First-principles data

formula	space group	method	remark	B_0 [GPa]
Ba2CuAgO8	P1	GGA-PBEsol	doubtful: it relaxed to a cell whose proportions differ from the given one's by over 8%	49
tetragonal MgZn2CoTe4	I-42m, No. 121	r²SCAN	-	46
orthorhombic Na3MoO3N	Pmn21, No. 31	r²SCAN	-	45
Zr15VO32	P1	r²SCAN+U	-	202
monoclinic BaAs2	Pc, No. 7	r²SCAN	-	29
orthorhombic V12MnSi3	Pmmm, No. 47	r²SCAN	-	185
orthorhombic YAgGa2	Pnma, No. 62	r²SCAN	-	90
orthorhombic Fe3Co2PtNi2	Fmmm, No. 69	GGA-PBEsol	-	226
triclinic Zn3PbHg2S6	P1, No. 1	r²SCAN	-	61
tetragonal HfPd5Al	P4/mmm, No. 123	GGA-PBEsol	-	175
monoclinic InWO4	P21/c, No. 14	r²SCAN+U	-	209
trigonal BeHg2Se2Te	P3m1, No. 156	r²SCAN	-	52